r²SCAN+rVV10 run on Rb2HgNp2Se6 in C2/m, no. 12 finished: unit-cell volume (22 atoms) = 742.7 Å³, volume per atom = 33.76 Å³
r²SCANh run on K2Mo3O10 in C2/c, no. 15 finished: unit cell volume = 973.2 Å³, number of formula units Z = 4
rev-vdW-DF2 run on In3GaTe2Se2 in P3m1, no. 156 finished: unit cell volume = 254.3 Å³, number of formula units Z = 1, volume per atom = 31.78 Å³
SevenNet-0 (machine-learned potential) run on In5N2Sb3 in I-4m2, no. 119 (remark: doubtful: it relaxed to a cell whose proportions differ from the given one's by over 8%) finished: conventional cell volume (20 atoms) = 537.4 Å³, volume per atom = 26.87 Å³
AM05 run on Mo3Ge4Si2 in C222 finished: unit cell volume (Z = 2) = 255.6 Å³
GGA-PBEsol run on In2PAs in P-4m2, no. 115 finished: volume of the unit cell (4 atoms) = 107.1 Å³, volume per atom = 26.77 Å³
r²SCAN+rVV10 run on demicheleite-(I) (BiSI) finished: conventional cell volume (12 atoms) = 381.2 Å³, volume per atom = 31.77 Å³
GGA-PBEsol run on Hf2TiN2O in I4/mmm finished: cell volume V (Z = 2) = 130.6 Å³
PET-MAD-S 1.6+D3(BJ) (machine-learned potential) run on Sb2SSeI2 in Pmn21, no. 31 finished: conventional cell volume = 372.1 Å³, number of atoms in the cell = 12
r²SCAN run on YMgGa4 in P-6m2, no. 187 finished: volume of the conventional unit cell (Z = 1) = 113.8 Å³
WC run on TaPO5 in C2/c, no. 15 finished: unit cell volume = 355.2 Å³, number of formula units Z = 4, volume per atom = 12.69 Å³
GGA-PBEsol run on NaInSe2 in I-42d finished: cell volume V (Z = 4) = 479.2 Å³